Calculated properties

beta-Zr$_2$N$_2$S, 600 K; r2SCAN meta-GGA; percentage ratio of third-order to harmonic forces under classical thermal sampling: 18; 4ph percentage of the scattering rate of heat-carrying modes: 6; wave-like tunneling share of κ$_L$ in percent: 2
Zn$_2$TeSe (No. 160), 600 K; r²SCAN+rVV10; percentage ratio of third-order to harmonic forces under classical thermal sampling: 29; 4ph percentage of the scattering rate of heat-carrying modes: 28; wave-like tunneling share of κ$_L$ in percent: 2
Ac$_2$GeCl$_2$ (No. 164), 600 K; r²SCAN+rVV10; percentage ratio of third-order to harmonic forces under classical thermal sampling: 29; 4ph percentage of the scattering rate of heat-carrying modes: 12; wave-like tunneling share of κ$_L$ in percent: 8
ZnAlCrO$_4$ (No. 74), 300 K; r²SCAN+U; percentage ratio of third-order to harmonic forces under classical thermal sampling: 14; 4ph percentage of the scattering rate of heat-carrying modes: 3; wave-like tunneling share of κ$_L$ in percent: 1